Calculated properties

intermetallic CsAg (Pm$\bar{3}$m) by r2SCAN meta-GGA => theoretical density 4.578 g/cm³, ⟨d$_{NN}$⟩ 3.842 Å, a-axis length 4.437 Å, mean Ag-site bond distance (CN = 8) 3.842 Å
C$_{12}$H$_{17}$ClN$_{3}$O$_{6}$ (Fdd2) by r2SCAN+rVV10 => net magnetization 0.00 μB/atom
K3Na2AuO2Te (P-4m2), -2% biaxial strain in the (001) plane by HSE06 hybrid DFT => average volume per atom 26.2 Å³ per atom
Er6NiI10 (P-1) by r2SCAN+rVV10 (remark: 4f levels left out) => energy above the convex hull 0.0 meV/atom, theoretical density 6.48 g/cm³, formation energy E$_{f}$ calculated with spin–orbit coupling (SOC) -1.367 eV per atom
rubidium sodium lutetium bromide Rb$_{2}$NaLuBr$_{6}$ (Fm$\bar{3}$m) by r2SCAN+rVV10 => calculated band gap 4.86 eV
CaGa$_{2}$As$_{2}$O$_{7}$ (R32), electron transport by HSE06+SOC => maximum power factor per unit relaxation time (PF/τ) at 300 K 14 ×10¹⁰ W/(m K² s), maximum power factor per unit relaxation time (PF/τ) at 600 K 25 ×10¹⁰ W/(m K² s), maximum power factor per unit relaxation time (PF/τ) at 900 K 30 ×10¹⁰ W/(m K² s)
lanthanum rhodium bismuth antimonide La$_{3}$Rh$_{4}$Bi$_{2}$Sb$_{2}$ (P$\bar{3}$m1) by r2SCAN meta-GGA => 5d orbital population per La atom (occupied states) 2.1, occupied La 5d band center relative to the Fermi level -2.33 eV, 4f orbital population per La atom (occupied states) 0.2, occupied La 4f band center relative to the Fermi level -1.54 eV, 4d orbital population per Rh atom (occupied states) 8.5, occupied Rh 4d band center relative to the Fermi level -1.96 eV
SrMgSn (Pnma), (001) surface, ending in Sr over Sn by r2SCAN meta-GGA => displacement of surface strontium atoms away from the middle of the slab -0.01 Å